DFT results

Within r2SCAN, quasi-harmonic to first order, Nd3PS3 in R3c is found to have a r²SCAN orientation-averaged coefficient of linear thermal expansion at 300 K of 13.4 ppm/°C, a mean α_L (r²SCAN, 300–1000 K) of 13.9 ppm/°C, a r2SCAN-calculated mean Grüneisen constant at 300 K of 1.842 and a r2SCAN thermal pressure coefficient at 300 K of 3.08 MPa/K.